First-principles data

Compound & Symmetry & Case & Functional & Result \\
\hline
Zn$_{3}$Pd$_{2}$Mg$_{2}$ & C2/m, no. 12 & - & r²SCAN & shear modulus 35.0 GPa; Young's modulus 94.1 GPa; Poisson ratio 0.34; density 7.15 g/cm³; hydrostatic bulk modulus 100 GPa; universal anisotropy index 6.4 \\
brownmillerite In$_{2}$Sr$_{2}$O$_{5}$ & Ima2, no. 46 & - & r²SCAN & largest longitudinal e 0.94 C/m²; largest longitudinal d 9.5 pC/N; largest shear d 15.2 pC/N; size of hydrostatic d 0.1 pC/N; largest longitudinal g 61.5 mV m/N; largest thickness coupling k2 3.5 % \\
LiGa3As2Te2 & P-4m2 & - & SCAN+rVV10 & computed smallest direct gap 0.848 eV \\
GaPd$_{2}$Ca$_{5}$ & I4/mcm, no. 140 & - & r²SCAN & nearest neighbours (Pd–Pd) 2.73 Å; nearest neighbours (Ca–Pd) 3.01 Å; nearest neighbours (Ca–Ga) 3.29 Å \\
InNi$_{2}$Cu$_{2}$Lu & P$\bar{4}$m2, no. 115 & - & r²SCAN & volume 14.4 Å³/atom \\
Al$_{3}$Pt$_{12}$Fe & P4/mmm, no. 123 & - & r²SCAN & computed band gap with spin-orbit coupling 0.00 eV \\
Re$_{3}$TaTi$_{2}$ & P3m1, no. 156 & - & r²SCAN & resistivity from phonons at 300 K (in the basal plane) 15.25 μΩ cm; resistivity from phonons at 300 K (along c) 16.19 μΩ cm; electron-phonon coupling constant λ 0.327; electrons' mean free path at 300 K 8.252 nm \\
WMoSi$_{2}$C$_{4}$ & P3m1, no. 156 & - & AM05 & density of states within about 0.2 eV of the Fermi level 0.439 states/eV per atom \\
In$_{4}$Pt$_{4}$Y & P6$_{3}$/mmc, no. 194 & - & r²SCAN & mean phonon frequency (Y) 147 cm-1; mean phonon frequency (Pt) 92 cm-1; mean phonon frequency (In) 126 cm-1 \\
Ca$_{2}$SrTe$_{3}$ & P$\bar{3}$m1, no. 164 & p-type conduction & HSE06 + spin-orbit coupling & Seebeck coefficient at 300 K (doping 1e+18 per cm³) 443 μV/K; Seebeck coefficient at 300 K (doping 1e+19 per cm³) 252 μV/K; Seebeck coefficient at 300 K (doping 1e+20 per cm³) 94 μV/K \\
4H-SiC & - & O in an interstitial position (O$_{\mathrm{i}}$) & HSE & metastable transition level above valence band (-1/-2) 1.64 eV; metastable transition level below conduction band (-1/-2) 1.50 eV \\
Ta$_{4}$Sr$_{5}$O$_{15}$ & P$\bar{3}$c1, no. 165 & vacancy-mediated Sr self-diffusion, ion charge: 2, path: the easiest that leads in all three directions & r²SCAN on a learned potential's paths & migration barrier in all three directions 4.23 eV \\